r²SCAN gives NaHSeO4 [P21/c] (at T = 300 K) a cubic force at classical thermal amplitudes (% of harmonic) of 17. r²SCAN gives HfTcRhSn [F-43m] a heat of formation of -0.65 eV per atom. r²SCAN predicts that LaTaO4 [Pbca] ((001)-plane biaxial strain: -1.2%) has a hole conductivity effective mass (directional harmonic mean) of 0.933 m₀, a strain energy per atom of 4.228 meV/atom and a mean in-plane stress σ_∥ (positive = tensile) of -4.157 GPa. r²SCAN predicts that ThCr4Al8 [I4/mmm] has an electronic density of states at the Fermi level N(E_F) of 0.36 per eV per atom.